AuSbS2 [Cm]; PET-MAD-S 1.6+D3(BJ) (machine-learned potential); unit-cell volume 188.3 Å³; number of formula units Z 2
V2Ru intermetallic [P-3m1]; HISS+SOC; cell volume V (6 atoms) 77.19 Å³
silver zinc indium sulfide (AgZn2InS4) [I-42m]; TM; conventional cell volume 346.9 Å³; number of formula units Z 2
TaPd2In intermetallic [P4/mmm]; vdW-DF-cx; unit-cell volume (4 atoms) 68.63 Å³